Computed values

wurtzite zinc monoxide [P6$_{3}$mc], silver–gallium complex (Ag$_\text{Zn}$–Ga$_\text{Zn}$) by HSE06 -> defect magnetic moment μ in the q = +1 state 1 μ_B, defect magnetic moment μ in the q = 0 state 0 μ_B
cubic zinc monosulfide, aluminum–chlorine complex (Al$_\text{Zn}$–Cl$_\text{S}$) by HSE06 (remark: the host may rearrange around Al_Zn–Cl_S(0)) -> defect magnetic moment μ in the q = 0 state 0 μ_B
alpha-germanium, substitutional aluminum atom by HSE06 -> defect magnetic moment μ in the q = -1 state 0 μ_B
β-Ga2O3 [C2/m], Si on Ga's site by HSE06 -> defect magnetic moment μ in the q = +1 state 0 μ_B
bixbyite In2O3 [Ia-3], Ga on In's site next to interstitial H by HSE06 -> defect magnetic moment μ in the q = +1 state 0 μ_B
hexagonal gallium mononitride, magnesium–hydrogen complex (Mg$_\text{Ga}$–H$_\text{i}$) by HSE06 -> defect magnetic moment μ in the q = 0 state 0 μ_B
alpha-quartz SiO2 [P3221], Si vacancy by HSE06 (remark: the host may rearrange around v_Si(-2)) -> defect magnetic moment μ in the q = -2 state 0 μ_B
HfO$_{2}$ (hafnium(IV) oxide) [Pca2$_{1}$], magnesium–hydrogen complex (Mg$_\text{Hf}$–H$_\text{i}$) by HSE06 -> defect magnetic moment μ in the q = -1 state 0 μ_B, defect magnetic moment μ in the q = -3 state 0 μ_B
CaF$_{2}$ (calcium difluoride) [Fm$\bar{3}$m], sodium–sodium complex (Na$_\text{Ca}$–Na$_\text{Ca}$) by HSE06 (remark: another spin is within 0.1 eV) -> defect magnetic moment μ in the q = +1 state 1 μ_B, defect magnetic moment μ in the q = 0 state 2 μ_B
anatase (titanium(IV) oxide), vacancy–hydrogen complex (V$_\text{O}$–H$_\text{i}$) by HSE06 -> defect magnetic moment μ in the q = +3 state 0 μ_B
diamond cubic elemental silicon [Fd$\bar{3}$m], platinum–hydrogen complex (Pt$_\text{Si}$–H$_\text{i}$) by HSE06 -> defect magnetic moment μ in the q = +1 state 0 μ_B, defect magnetic moment μ in the q = 0 state 1 μ_B
wurtzite aluminium nitride [P6$_{3}$mc], beryllium–yttrium complex (Be$_\text{Al}$–Y$_\text{Al}$) by HSE06 (remark: the host may rearrange around Be_Al–Y_Al(+1)) -> defect magnetic moment μ in the q = +1 state 2 μ_B